Computed values

## orthorhombic rubidium guanidinate (CH₄N₃Rb) (space group Pnma, #62)
r²SCAN+rVV10 results
elastic tensor component C44: 6.7 GPa
elastic tensor component C55: 23.0 GPa
elastic tensor component C66: 12.7 GPa

## rhombohedral magnesium monosulfide (MgS) (space group R3m, #160)
DFT-r2SCAN results
elastic tensor component C11: 91.1 GPa
elastic tensor component C12: 49.6 GPa
elastic tensor component C13: 39.7 GPa
elastic tensor component C33: 98.3 GPa
elastic tensor component C44: 18.8 GPa
elastic tensor component C14: -3.4 GPa

## orthorhombic In₃Zr₂Sc₃ (space group Immm, #71)
DFT-r2SCAN results
elastic tensor component C11: 116 GPa
elastic tensor component C12: 66.3 GPa
elastic tensor component C13: 64.7 GPa
elastic tensor component C22: 129 GPa
elastic tensor component C23: 38.1 GPa
elastic tensor component C33: 127 GPa

## Sc2CoCuGa4 (space group Amm2)
DFT-r2SCAN results
elastic tensor component C44: 52.9 GPa
elastic tensor component C55: 77.8 GPa
elastic tensor component C66: 108 GPa

## triclinic C₁₀H₆BrN₃S (space group P1̄, #2)
r²SCAN+rVV10 results
elastic tensor component C24: -2.1 GPa
elastic tensor component C25: 0.6 GPa
elastic tensor component C26: -1.5 GPa
elastic tensor component C34: -5.9 GPa
elastic tensor component C35: 1.6 GPa
elastic tensor component C36: 0.3 GPa

## triclinic (C₄H₈N₁₀)Cl₂·2H₂O (space group P1̄, #2)
r²SCAN+rVV10 results
elastic tensor component C45: 5.9 GPa
elastic tensor component C46: 3.3 GPa
elastic tensor component C56: 1.9 GPa

## DyRu2Ge2 (space group I4/mmm)
DFT-r2SCAN results
elastic tensor component C11: 239 GPa
elastic tensor component C12: 117 GPa
elastic tensor component C13: 103 GPa
elastic tensor component C33: 225 GPa
elastic tensor component C44: 57.8 GPa
elastic tensor component C66: 93.8 GPa

## triclinic ScPSe₂S₂ (space group P1̄, #2)
r²SCAN+rVV10 results
elastic tensor component C45: -0.9 GPa
elastic tensor component C46: -1.9 GPa
elastic tensor component C56: 3.6 GPa

## orthorhombic germanous oxide (GeO) (space group Imm2, #44)
r²SCAN+rVV10 results
remark: elastically unstable
elastic tensor component C44: -4.1 GPa
elastic tensor component C55: 32.1 GPa
elastic tensor component C66: -3.5 GPa

## monoclinic Pt₂NiF₈ (space group C2/m, #12)
r²SCAN+U results
elastic tensor component C46: 2.9 GPa

## BiTi4N2S (space group P-6m2)
DFT-r2SCAN results
elastic tensor component C11: 274 GPa
elastic tensor component C12: 131 GPa
elastic tensor component C13: 91.2 GPa
elastic tensor component C33: 249 GPa
elastic tensor component C44: 82.5 GPa

## orthorhombic strontium magnesium tetrafluoride (SrMgF₄) (space group Cmc2₁, #36)
DFT-r2SCAN results
elastic tensor component C44: 20.7 GPa
elastic tensor component C55: 58.7 GPa
elastic tensor component C66: 34.7 GPa

## In4GaSn2 (space group R-3m)
DFT-r2SCAN results
elastic tensor component C11: 54.6 GPa
elastic tensor component C12: 38.9 GPa
elastic tensor component C13: 35.9 GPa
elastic tensor component C33: 61.9 GPa
elastic tensor component C44: 16.6 GPa
elastic tensor component C14: -7.6 GPa

## monoclinic Ag₃P₁₁ (space group Cm, #8)
DFT-r2SCAN results
elastic tensor component C44: 38.0 GPa
elastic tensor component C55: 32.2 GPa
elastic tensor component C66: 33.3 GPa
elastic tensor component C15: 4.1 GPa
elastic tensor component C25: -0.6 GPa
elastic tensor component C35: 0.0 GPa

## orthorhombic Sn₄InTe₅ (space group Immm, #71)
r²SCAN+rVV10 results
elastic tensor component C11: 74.2 GPa
elastic tensor component C12: 11.5 GPa
elastic tensor component C13: 48.3 GPa
elastic tensor component C22: 125 GPa
elastic tensor component C23: 11.0 GPa
elastic tensor component C33: 75.3 GPa

## Pt2TiSi (space group Cmcm)
DFT-r2SCAN results
elastic tensor component C11: 294 GPa
elastic tensor component C12: 175 GPa
elastic tensor component C13: 172 GPa
elastic tensor component C22: 308 GPa
elastic tensor component C23: 144 GPa
elastic tensor component C33: 413 GPa

## hexagonal AuPdSr₂Sb₂ (space group P6̄m2, #187)
r²SCAN+rVV10 results
elastic tensor component C11: 132 GPa
elastic tensor component C12: 75.3 GPa
elastic tensor component C13: 26.3 GPa
elastic tensor component C33: 70.9 GPa
elastic tensor component C44: 25.8 GPa

## orthorhombic RhCoMg₂As₂ (space group Ibam, #72)
DFT-r2SCAN results
elastic tensor component C44: 47.7 GPa
elastic tensor component C55: 57.7 GPa
elastic tensor component C66: 47.0 GPa

## Ni2GeSi (space group P21/m)
DFT-r2SCAN results
elastic tensor component C11: 263 GPa
elastic tensor component C12: 160 GPa
elastic tensor component C13: 104 GPa
elastic tensor component C22: 213 GPa
elastic tensor component C23: 129 GPa
elastic tensor component C33: 216 GPa

## SbOF3 (space group P212121)
DFT-r2SCAN results
elastic tensor component C11: 64.6 GPa
elastic tensor component C12: 29.5 GPa
elastic tensor component C13: 28.2 GPa
elastic tensor component C22: 77.0 GPa
elastic tensor component C23: 37.0 GPa
elastic tensor component C33: 97.3 GPa

## Ba3SrAu (space group Cm)
DFT-r2SCAN results
elastic tensor component C46: -0.4 GPa

## C12H16F6N2O4V2 (space group P-1)
r²SCAN+rVV10 results
elastic tensor component C44: 4.2 GPa
elastic tensor component C55: 24.8 GPa
elastic tensor component C66: 5.6 GPa
elastic tensor component C14: -0.4 GPa
elastic tensor component C15: -7.4 GPa
elastic tensor component C16: 1.4 GPa

## triclinic VBiS₂ (space group P1̄, #2)
DFT-r2SCAN results
elastic tensor component C11: 110 GPa
elastic tensor component C12: 37.8 GPa
elastic tensor component C13: 27.7 GPa
elastic tensor component C22: 92.0 GPa
elastic tensor component C23: 43.2 GPa
elastic tensor component C33: 202 GPa

## hexagonal CoTi₃Hf₃Te₂ (space group P6̄2m, #189)
DFT-r2SCAN results
elastic tensor component C11: 215 GPa
elastic tensor component C12: 94.2 GPa
elastic tensor component C13: 90.3 GPa
elastic tensor component C33: 197 GPa
elastic tensor component C44: 90.7 GPa